When tetragonal As₂BaMnRh [I4̄m2] is calculated with r2SCAN meta-GGA, the arsenic 4s occupation number per atom is 1.7, the centroid of the occupied As 4s PDOS (E_F = 0) is -11.43 eV, the arsenic 4p occupation number per atom is 4.1 and the centroid of the occupied As 4p PDOS (E_F = 0) is -3.50 eV.
When tetragonal CeO₈PbV₂ [I4̄m2] is calculated with r2SCAN meta-GGA, the cerium 4f occupation number per atom is 0.9, the DOS-weighted average of E − E_VBM over occupied Ce 4f states is -2.22 eV, the vanadium 3d occupation number per atom is 2.9, the DOS-weighted average of E − E_VBM over occupied V 3d states is -3.89 eV, the oxygen 2p occupation number per atom is 4.7 and the DOS-weighted average of E − E_VBM over occupied O 2p states is -2.92 eV.
We ran r2SCAN meta-GGA on chalcopyrite copper thiogallate and found that its copper 3d occupation number per atom is 9.8, its DOS-weighted average of E − E_VBM over occupied Cu 3d states is -1.81 eV, its gallium 4s occupation number per atom is 1.0, its DOS-weighted average of E − E_VBM over occupied Ga 4s states is -8.64 eV, its gallium 4p occupation number per atom is 1.7 and its sulfur 3p occupation number per atom is 4.7.
We ran r2SCAN meta-GGA on tetragonal AuPPd₅ [P4/mmm] and found that its palladium 4d occupation number per atom is 9.3, its centroid of the occupied Pd 4d PDOS (E_F = 0) is -2.89 eV, its gold 5d occupation number per atom is 9.7, its centroid of the occupied Au 5d PDOS (E_F = 0) is -4.20 eV, its phosphorus 3p occupation number per atom is 3.3 and its centroid of the occupied P 3p PDOS (E_F = 0) is -5.76 eV.
When triclinic C₃₆H₂₀Fe₄O₁₂P₂S₂ [P1̄] is calculated with r2SCAN+rVV10, the iron 3d occupation number per atom is 6.9, the DOS-weighted average of E − E_VBM over occupied Fe 3d states is -1.83 eV, the hydrogen 1s occupation number per atom is 0.7, the DOS-weighted average of E − E_VBM over occupied H 1s states is -5.62 eV, the carbon 2p occupation number per atom is 2.7 and the DOS-weighted average of E − E_VBM over occupied C 2p states is -4.84 eV.
We ran r2SCAN meta-GGA on Y3Zn2Ge4 [C2/m] and found that its yttrium 4d occupation number per atom is 2.2, its centroid of the occupied Y 4d PDOS (E_F = 0) is -2.66 eV, its zinc 3d occupation number per atom is 9.9, its centroid of the occupied Zn 3d PDOS (E_F = 0) is -7.94 eV, its germanium 4s occupation number per atom is 1.4 and its centroid of the occupied Ge 4s PDOS (E_F = 0) is -9.07 eV.
When monoclinic Ca₂GeZn₂ [C2/m] is calculated with r2SCAN meta-GGA, the zinc 3d occupation number per atom is 10, the centroid of the occupied Zn 3d PDOS (E_F = 0) is -7.50 eV, the germanium 4s occupation number per atom is 1.8, the centroid of the occupied Ge 4s PDOS (E_F = 0) is -8.50 eV, the germanium 4p occupation number per atom is 4.3 and the centroid of the occupied Ge 4p PDOS (E_F = 0) is -2.40 eV.
When tetragonal La₅Rh₄Si₁₀ [P4/mbm] is calculated with r2SCAN meta-GGA, the lanthanum 5d occupation number per atom is 2.3, the centroid of the occupied La 5d PDOS (E_F = 0) is -2.67 eV, the lanthanum 4f occupation number per atom is 0.2, the centroid of the occupied La 4f PDOS (E_F = 0) is -1.78 eV, the rhodium 4d occupation number per atom is 8.3 and the centroid of the occupied Rh 4d PDOS (E_F = 0) is -2.82 eV.